Simulation summary

When La₅Si₂Sb₂ (Cmce) is calculated with r2SCAN+rVV10, the energy above the convex hull is 7 meV atom⁻¹, the crystal binding energy relative to isolated atoms is 5.12 eV atom⁻¹, the electronic DOS g(EF) is 0.67 per eV per atom, the unrenormalized Sommerfeld coefficient γ0 is 14.22 mJ/(mol K²), the theoretical density is 6.07 g/cm³ and the E_form (SOC) is -1.080 eV atom⁻¹.
When SrLaAsTe (R3m) is calculated with r2SCAN+rVV10, the vibrational entropy at 50 K is 24.0 J/(mol K), the vibrational entropy at 100 K is 68.8 J/(mol K), the vibrational entropy at 200 K is 130.0 J/(mol K), the vibrational entropy at 298 K is 168.4 J/(mol K), the vibrational entropy at 600 K is 237.2 J/(mol K) and the vibrational entropy at 1000 K is 287.6 J/(mol K).
When Gd2PdSi3 (P6/mmm) is calculated with DFT-r2SCAN, the energy above the convex hull is 0.0 meV atom⁻¹, the crystal binding energy relative to isolated atoms is 5.29 eV atom⁻¹, the electronic DOS g(EF) is 0.37 per eV per atom, the unrenormalized Sommerfeld coefficient γ0 is 5.28 mJ/(mol K²) and the theoretical density is 7.05 g/cm³.
When Ba2AuN2 (C2/c) is calculated with DFT-r2SCAN, the constant-volume heat capacity (Cv, 50 K) is 54.5 J/(mol K), the constant-volume heat capacity (Cv, 100 K) is 79.5 J/(mol K), the constant-volume heat capacity (Cv, 200 K) is 101.5 J/(mol K), the constant-volume heat capacity (Cv, 298 K) is 109.5 J/(mol K), the constant-volume heat capacity (Cv, 600 K) is 118.5 J/(mol K) and the constant-volume heat capacity (Cv, 1000 K) is 122.0 J/(mol K).
We ran DFT-r2SCAN on TiPd6Tl (P4/mmm) and found that its energy above the convex hull is 0.0 meV atom⁻¹, its crystal binding energy relative to isolated atoms is 4.40 eV atom⁻¹, its electronic DOS g(EF) is 0.31 per eV per atom, its unrenormalized Sommerfeld coefficient γ0 is 5.76 mJ/(mol K²), its theoretical density is 11.8 g/cm³ and its E_form (SOC) is -0.481 eV atom⁻¹.
We ran r2SCAN+U on ZnNiRhO4 (Imma) and found that its energy above the convex hull is 6 meV atom⁻¹, its electronic DOS g(EF) is 0.37 per eV per atom, its unrenormalized Sommerfeld coefficient γ0 is 6.09 mJ/(mol K²) and its theoretical density is 6.50 g/cm³.
When Ra4ZrO6 (R-3c) is calculated with r2SCAN, harmonic, the upper-to-lower edge frequency ratio of the lowest phonon band gap (r2SCAN, 1 if no gap) is 1.11, the zero-point energy (r2SCAN) is 39.8 meV atom⁻¹ and the vibrational entropy S_vib at 298 K (r2SCAN) is 358 J/(mol K).
When BaEuF₄ (I4₁/amd) is calculated with r2SCAN, quasi-harmonic to first order, at constant pressure, with the electrons' part, if any, the r2SCAN-calculated heat capacity Cp at 300 K is 142.8 J/(mol K).